Li<sub>2</sub>SnCl<sub>6</sub> (P-31c)
functional: HSE
calculated minimum direct energy gap: 4.19 eV

Sr2NH (R-3m), -1.2% uniaxial strain along [11-20]
functional: vdW-DF-cx
calculated band-gap energy: 1.78 eV

ditantalum silicide (I4/mcm), at 16 GPa
functional: GGA-PBEsol
V/N: 14.9 A^3/atom

Cs<sub>2</sub>ScTlCl<sub>6</sub> (Fm-3m)
functional: GGA-PBEsol
orientationally averaged effective hole mass (harmonic average): 0.654 m₀

Cs<sub>2</sub>Fe<sub>2</sub>O<sub>3</sub>Se (R-3c)
functional: r²SCAN
density ρ: 4.59 g/cc
signed distance to the hull of all other phases (positive above): 10 meV atom⁻¹
E<sub>coh</sub>: 4.29 eV atom⁻¹

dolomite-type MgCd(CO3)2 (R-3)
functional: HSE
calculated band-gap energy: 5.70 eV

W<sub>2</sub>Ag (P-3m1)
functional: EAM (force field)
minimum optical phonon frequency ω<sub>min</sub> at the Γ point (imaginary modes negative): 89.28 cm-1

Lu<sub>2</sub>YFe<sub>3</sub>Al<sub>3</sub> (R-3m)
functional: r²SCAN
density ρ: 7.15 g/cc
signed distance to the hull of all other phases (positive above): 28 meV atom⁻¹
E<sub>coh</sub>: 4.47 eV atom⁻¹
DOS at the Fermi level: 0.52 per eV per atom

NiCuAl (P3m1)
functional: RPBE
remark: doubtful: it includes the strain energy of another functional's geometry
formation energy per atom: -0.12 eV atom⁻¹

CrPS4 (C2/m), sheet, 2 layers
functional: rev-vdW-DF2
cleavage energy: 0.31 J m-2

ordered Hg<sub>0.5</sub>Zn<sub>0.5</sub>Te (P3m1)
functional: GGA-PBEsol
V/N: 31.2 A^3/atom

GdRu<sub>2</sub>SiC (Cmcm)
functional: GGA-PBE
magnetization M: 0.00 μ_B/atom